1. AgSnSb2Te4 (P2/m): r²SCAN+rVV10 occupation n_4d per Ag atom 9.9, DOS-weighted average of E − EF over occupied Ag 4d states -4.66 eV, occupation n_5s per Sn atom 1.8, DOS-weighted average of E − EF over occupied Sn 5s states -6.87 eV, occupation n_5p per Sn atom 2.2, occupation n_5s per Sb atom 1.9
2. Ba8Pd3Au2 (Cmmm): DFT-r2SCAN occupation n_5p per Ba atom 6.0, DOS-weighted average of E − EF over occupied Ba 5p states -14.45 eV, occupation n_4d per Pd atom 9.7, DOS-weighted average of E − EF over occupied Pd 4d states -2.77 eV, occupation n_5d per Au atom 9.8, DOS-weighted average of E − EF over occupied Au 5d states -4.77 eV